{"compound": "gallium mononitride (GaN)", "system": "pair made of an As substitutional on N and a native N interstitial", "method": "HSE", "remark": "As_N–N_i(+3) has rearranged away from the named sites", "net spin moment (charge +3) [μB]": 0}
{"compound": "elemental silicon (Si)", "system": "divacancy", "method": "HSE", "remark": "another spin is within 0.1 eV", "net spin moment (charge -1) [μB]": 1}
{"compound": "wurtzite beryllium monoxide", "space_group": "P6_3mc, hexagonal", "system": "pair made of a B substitutional on Be and a missing O atom", "method": "HSE", "remark": "B_Be–v_O(-3) can rearrange into a lower defect; B_Be–v_O can rearrange into a lower defect", "net spin moment (charge -3) [μB]": 0}
{"compound": "alpha-SnO", "space_group": "P4/nmm", "system": "vacancy of Sn next to a vacancy of Sn", "method": "HSE", "remark": "the host may rearrange around v_Sn–v_Sn(-2)", "net spin moment (charge -2) [μB]": 0}
{"compound": "corundum (aluminum(III) oxide)", "system": "pair made of a Hf substitutional on Al and a Hf substitutional on Al", "method": "HSE", "net spin moment (charge +2) [μB]": 0, "net spin moment (charge +1) [μB]": 1, "net spin moment (charge -1) [μB]": 1, "net spin moment (charge -2) [μB]": 0}
{"compound": "gallium monophosphide (GaP)", "system": "pair made of a Te substitutional on P and a Te substitutional on P", "method": "HSE", "remark": "the host may rearrange around Te_P–Te_P(0)", "net spin moment (charge 0) [μB]": 0}
{"compound": "4H-carborundum", "space_group": "P6_3mc, hexagonal", "system": "pair made of an O substitutional on C and an interstitial H atom", "method": "HSE", "net spin moment (charge +3) [μB]": 0, "net spin moment (charge +1) [μB]": 0, "net spin moment (charge -1) [μB]": 0}
{"compound": "aluminium nitride (AlN)", "system": "pair made of a Ge substitutional on Al and a Hf substitutional on Al", "method": "HSE", "net spin moment (charge +2) [μB]": 0, "net spin moment (charge 0) [μB]": 0, "net spin moment (charge -1) [μB]": 1, "net spin moment (charge -2) [μB]": 0}
{"compound": "2H-MoS2", "space_group": "P63/mmc", "system": "C on S's site next to interstitial H", "method": "HSE", "net spin moment (charge -1) [μB]": 0}
{"compound": "monoclinic zirconium(IV) oxide", "system": "pair made of a Si substitutional on Zr and a missing Zr atom", "method": "HSE", "remark": "Si_Zr–v_Zr(-4) may not be converged", "net spin moment (charge -4) [μB]": 0}
{"compound": "α-quartz SiO2", "space_group": "P3221", "system": "Mg on Si's site next to interstitial H", "method": "HSE", "net spin moment (charge 0) [μB]": 1, "net spin moment (charge -1) [μB]": 0}
{"compound": "hafnium zirconate (HfZrO4)", "space_group": "Pc, monoclinic", "system": "pair made of a Ga substitutional on Hf and a W substitutional on Hf, chemically ordered alloy", "method": "HSE", "remark": "a level of Ga_Hf–W_Hf may be missing", "net spin moment (charge +2) [μB]": 1, "net spin moment (charge +1) [μB]": 0, "net spin moment (charge 0) [μB]": 1, "net spin moment (charge -1) [μB]": 2, "net spin moment (charge -2) [μB]": 3}
{"compound": "zirconium(IV) silicate (ZrSiO4)", "space_group": "I4_1/amd, tetragonal", "system": "pair made of an interstitial H atom and an interstitial H atom", "method": "HSE", "net spin moment (charge +2) [μB]": 0, "net spin moment (charge 0) [μB]": 0, "net spin moment (charge -2) [μB]": 0}
{"compound": "monoclinic gallium sesquioxide", "system": "pair made of a Fe substitutional on Ga and a S substitutional on O", "method": "HSE", "remark": "Fe_Ga–S_O(+5) may not be converged; the host may rearrange around Fe_Ga–S_O(+5)", "net spin moment (charge +5) [μB]": 4}
{"compound": "hexagonal lanthanum sesquioxide", "space_group": "P-3m1, trigonal", "system": "N substitutional on O", "method": "HSE", "remark": "N_O(+4) may not be converged", "net spin moment (charge +4) [μB]": 1}
{"compound": "CuAu-I ordered InGaAs2", "space_group": "P-4m2, tetragonal", "system": "pair made of a Be substitutional on Ga and a missing As atom, chemically ordered alloy", "method": "HSE", "net spin moment (charge +2) [μB]": 0, "net spin moment (charge 0) [μB]": 0}
{"compound": "h-boron nitride", "system": "pair made of a C substitutional on N and a Mg substitutional on B", "method": "HSE", "net spin moment (charge +1) [μB]": 1, "net spin moment (charge 0) [μB]": 0}
{"compound": "calcium difluoride (CaF2)", "space_group": "Fm-3m, cubic", "system": "missing Ca atom", "method": "HSE", "remark": "the host may rearrange around v_Ca(+1); a lower state of v_Ca(+1) may be missing", "net spin moment (charge +1) [μB]": 1}
{"compound": "beta-trisilicon tetranitride", "space_group": "P6_3/m, hexagonal", "system": "pair made of an interstitial H atom and an interstitial H atom", "method": "HSE", "net spin moment (charge +2) [μB]": 0, "net spin moment (charge 0) [μB]": 0, "net spin moment (charge -2) [μB]": 0}
{"compound": "cubic boron monoarsenide", "system": "Be substitutional on B", "method": "HSE", "net spin moment (charge -1) [μB]": 0}
{"compound": "cassiterite (tin(IV) oxide)", "system": "pair made of a F substitutional on O and a Ta substitutional on Sn", "method": "HSE", "net spin moment (charge +2) [μB]": 0}
{"compound": "zircon-type hafnium(IV) silicate", "system": "pair made of a N substitutional on O and a Ti substitutional on Hf", "method": "HSE", "remark": "N_O–Ti_Hf(+5) may not be converged; the host may rearrange around N_O–Ti_Hf(+5)", "net spin moment (charge +5) [μB]": 0}
{"compound": "indium gallium zinc oxide (InGaZnO4)", "space_group": "P2/m, monoclinic", "system": "pair made of a Li substitutional on Zn and a missing Ga atom, chemically ordered alloy", "method": "HSE", "remark": "the host may rearrange around Li_Zn–v_Ga(+2); Li_Zn–v_Ga can rearrange into a lower defect; another spin is within 0.1 eV", "net spin moment (charge +2) [μB]": 0}
{"compound": "germanium (Ge)", "system": "pair made of substitutional B and substitutional Ga", "method": "HSE", "net spin moment (charge -2) [μB]": 0}